DFT results

We ran r²SCAN+rVV10 on Y4BiP2 [Cmcm] and found that its logarithmic derivative of the magnetic moment with respect to volume is -4.68 and its bulk modulus is 74.8 GPa.
We ran r²SCAN on intermetallic MoCoNi₂ [#119] and found that its logarithmic derivative of the magnetic moment with respect to volume is 3.11 and its bulk modulus is 232 GPa.
We ran r²SCAN+rVV10 on CSb₂Y₄ [#139] and found that its logarithmic derivative of the magnetic moment with respect to volume is -1.81 and its bulk modulus is 74.8 GPa.
When SrMnRhAs₂ (strontium manganese rhodium arsenide) [#119] is calculated with r²SCAN, the logarithmic derivative of the magnetic moment with respect to volume is 0.39 and the bulk modulus is 67.7 GPa.
When As₂Eu₄O [#139] is calculated with r²SCAN+rVV10, the logarithmic derivative of the magnetic moment with respect to volume is 0.01 and the bulk modulus is 58.9 GPa.
We ran r²SCAN on MnP₄Si₄ [#1] and found that its logarithmic derivative of the magnetic moment with respect to volume is 1.49 and its bulk modulus is 112 GPa.
We ran r²SCAN on intermetallic NiPd₅ [#155] and found that its logarithmic derivative of the magnetic moment with respect to volume is 0.16 and its bulk modulus is 180 GPa.
We ran r²SCAN on Ce2Ir7 [R-3m] and found that its logarithmic derivative of the magnetic moment with respect to volume is 10.4 and its bulk modulus is 233 GPa.